DFT results

Within r²SCAN, La2MgNi2 (Immm) is found to have an average La Bader charge of 1.04 e, an average Mg Bader charge of 1.05 e and an average Ni Bader charge of -1.56 e. UYSr$_2$S$_6$ (P2$_1$/c) was studied in r2SCAN+rVV10, where its average Sr Bader charge equals 1.57 e, its average Y Bader charge equals 2.03 e, its average U Bader charge equals 2.20 e and its average S Bader charge equals -1.23 e.